{"compound": "Ag4SrAs2", "space_group": "R-3m", "method": "DFT-PBEsol", "cell volume (hexagonal axes) [Å³]": 422.2, "number of formula units Z": 3}